Computed values

Task: estimate the r²SCAN+rVV10 result for Rb4AtBr3 in Cmmm.
Answer: nearest neighbours (Rb–Br) 3.39 Å and nearest neighbours (Rb–At) 3.62 Å

Q: What does DFT-r2SCAN give for PbSO$_4$ (lead(II) sulfate) in Pnma, #62?
A: The nearest neighbours (S–O) is 1.46 Å and the nearest neighbours (Pb–O) is 2.43 Å.

Task: estimate the DFT-r2SCAN result for PtRh$_2$Y$_4$ in R-3m, #166.
Answer: nearest neighbours (Y–Rh) 2.93 Å and nearest neighbours (Y–Pt) 2.97 Å

Q: What does DFT-r2SCAN give for InAg$_6$Ca$_5$ in Immm, #71?
A: The nearest neighbours (Ag–In) is 3.01 Å and the nearest neighbours (Ca–Ag) is 3.08 Å.

Task: estimate the r²SCAN+U result for Ni$_3$AgO$_2$F$_6$ in P-3m1, #164.
Answer: nearest neighbours (Ni–O) 1.87 Å, nearest neighbours (Ni–F) 1.97 Å and nearest neighbours (Ag–F) 2.28 Å

Q: What does r²SCAN+rVV10 give for BaPdPtBi2 in P21/m?
A: The nearest neighbours (Pt–Bi) is 2.77 Å, the nearest neighbours (Pd–Bi) is 2.78 Å and the nearest neighbours (Ba–Pt) is 3.26 Å.

Task: estimate the DFT-r2SCAN result for RuK$_2$O$_2$F$_4$ in C2/m, #12.
Answer: nearest neighbours (Ru–O) 1.71 Å, nearest neighbours (Ru–F) 1.98 Å and nearest neighbours (K–F) 2.82 Å

Q: What does r²SCAN+rVV10 give for BeGa2Te4 in I-4?
A: The nearest neighbours (Be–Te) is 2.47 Å and the nearest neighbours (Ga–Te) is 2.63 Å.

Q: What does r²SCAN+rVV10 give for NaAg2YBr6 in R3?
A: The nearest neighbours (Y–Br) is 2.79 Å, the nearest neighbours (Ag–Br) is 2.80 Å and the nearest neighbours (Na–Br) is 2.88 Å.

Task: estimate the r²SCAN+rVV10 result for C$_{20}$H$_{12}$N$_4$S$_2$Se$_2$ in P2$_1$/c, #14.
Answer: nearest neighbours (C–H) 1.08 Å, nearest neighbours (C–N) 1.32 Å, nearest neighbours (C–C) 1.37 Å, nearest neighbours (C–S) 1.71 Å and nearest neighbours (N–Se) 1.79 Å

Q: What does DFT-r2SCAN give for AuCu3-type Tl$_3$Y in Pm-3m, #221?
A: The nearest neighbours (Y–Tl) is 3.35 Å.

Q: What does DFT-r2SCAN give for Bi$_2$Ti$_2$CaO in P4/mmm, #123?
A: The nearest neighbours (Ti–O) is 2.03 Å, the nearest neighbours (Ti–Bi) is 2.97 Å and the nearest neighbours (Ca–Bi) is 3.44 Å.

Q: What does DFT-r2SCAN give for Cu$_4$Gd$_4$Fr$_2$S$_9$ in C2/m, #12?
A: The nearest neighbours (Cu–S) is 2.24 Å, the nearest neighbours (Gd–S) is 2.73 Å and the nearest neighbours (Fr–S) is 3.42 Å.

Task: estimate the DFT-r2SCAN result for Cr$_2$ScRbO$_8$ in C2/m, #12.
Answer: nearest neighbours (Cr–O) 1.60 Å, nearest neighbours (Sc–O) 2.08 Å and nearest neighbours (Rb–O) 2.95 Å

Task: estimate the DFT-r2SCAN result for Zn$_6$Pt$_4$Ba in P-6m2, #187.
Answer: nearest neighbours (Pt–Zn) 2.56 Å and nearest neighbours (Ba–Zn) 3.32 Å

Q: What does DFT-r2SCAN give for GaY$_6$P$_2$S$_3$ in C2/m, #12?
A: The nearest neighbours (Y–P) is 2.77 Å, the nearest neighbours (Y–S) is 2.80 Å and the nearest neighbours (Y–Ga) is 2.82 Å.

Q: What does DFT-r2SCAN give for Co$_3$U$_2$Si in P6$_3$/mmc, #194?
A: The nearest neighbours (Co–Si) is 2.38 Å and the nearest neighbours (U–U) is 2.61 Å.

Task: estimate the DFT-r2SCAN result for AlZr$_2$B$_2$ in Cmmm, #65.
Answer: nearest neighbours (B–B) 1.81 Å, nearest neighbours (Zr–B) 2.51 Å and nearest neighbours (Al–B) 2.56 Å

Q: What does DFT-r2SCAN give for PdAgLiCl$_6$ in P4$_2$nm, #102?
A: The nearest neighbours (Pd–Cl) is 2.34 Å, the nearest neighbours (Li–Cl) is 2.52 Å and the nearest neighbours (Ag–Cl) is 2.56 Å.

Q: What does DFT-r2SCAN give for PbCuYb in P6$_3$/mmc, #194?
A: The nearest neighbours (Cu–Pb) is 2.67 Å and the nearest neighbours (Yb–Cu) is 3.23 Å.

Task: estimate the DFT-r2SCAN result for Co$_{10}$CrTi$_4$Ge$_5$ in R-3m, #166.
Answer: nearest neighbours (Co–Ge) 2.46 Å, nearest neighbours (Ti–Co) 2.46 Å and nearest neighbours (Cr–Co) 2.49 Å

Task: estimate the DFT-r2SCAN result for NaAc(SO4)2 in P-1.
Answer: nearest neighbours (S–O) 1.47 Å, nearest neighbours (Na–O) 2.41 Å and nearest neighbours (Ac–O) 2.60 Å

Task: estimate the r²SCAN+rVV10 result for GdTl$_9$Se$_6$ in I4/m, #87.
Answer: nearest neighbours (Gd–Se) 2.89 Å and nearest neighbours (Tl–Se) 3.01 Å

Task: estimate the r²SCAN+rVV10 result for Cu$_2$KIBrCl in P2$_1$/m, #11.
Answer: nearest neighbours (Cu–Cl) 2.37 Å, nearest neighbours (Cu–Br) 2.48 Å, nearest neighbours (Cu–I) 2.66 Å and nearest neighbours (K–Cl) 3.14 Å